Calculated properties

[DFT (r2SCAN)] Ba4Nb25O40 (space group P2/m): mean Ba Bader volume = 22.2 Å^3, mean Nb Bader volume = 11.9 Å^3, mean O Bader volume = 12.7 Å^3
[DFT (r2SCAN)] Ta3B2 (space group P4/mbm, no. 127), evaluated at temperature T = 600 K: force from third-order IFCs as % of that from second-order IFCs at classical thermal displacements = 12, percentage contribution of four-phonon processes to the scattering of heat-carrying phonons = 24, percentage of κ_lat carried by phonon coherences = 0.00
[HSE06+D3(BJ)] TaW3S7Se (space group Pm, no. 6), Cl incorporated on the S sublattice (site 5 of 7), sublattice concentration 1/28: DOS near E_F (about ±0.4 eV) = 0.147 states/eV per atom
[r2SCAN+rVV10] GeSi2As3 (space group C2/m, no. 12): density of states effective mass of holes = 1.6 m_e, hole effective density of states (Nv) at 300 K = 5.2e+19 per cm³, energy offset between the first and second valence bands = 0.36 eV
[MS-PBEl] KRbAsOF5 (space group Imm2, no. 44): volume = 18.4 Å3/atom
[HSE12s+SOC] YSc5N6 (space group P-3m1, no. 164): theoretical minimum direct energy gap = 2.000 eV
[r2SCAN+U+rVV10] MgCrC2O6 (space group C2/c): theoretical band gap = 2.86 eV
[DFT-LDA] ordered Mo2As2.5P0.5 (space group Cm, no. 8) (remark: doubtful: it includes the strain energy of another functional's geometry): formation energy from the elements = -0.29 eV atom⁻¹
[r2SCAN+rVV10] F-43m SiC (110)/R-3m Bi2Te3 (0001) interface: work of interfacial separation = 0.51 J m⁻², minimum distance across the interface d_min = 2.23 Å, interface dipole potential = 0.46 eV
[r2SCAN shifted to the HSE06 gap] BaPdO3 (space group P6_3mc, no. 186): ordinary index n_o at 589 nm (E ⊥ c) = 2.30, refractive index n_c at 589 nm = 2.62
[DFT (r2SCAN)] AgCrTiS4 (space group Cm, no. 8): ΔE to next VB (same spin) = 0.04 eV
[r2SCAN+rVV10] TlDySe2 (space group R-3m), at 600 K: force from third-order IFCs as % of that from second-order IFCs at classical thermal displacements = 29, percentage contribution of four-phonon processes to the scattering of heat-carrying phonons = 30, percentage of κ_lat carried by phonon coherences = 14